formula, symmetry, functional, site magnetic moment (max.) [μB], magnetization [T], abs((N_↑ − N_↓)/(N_↑ + N_↓)) at E_F [%]
VAu5BeSb3, #6, r2SCAN+rVV10, 2.14, 0.00, 0.00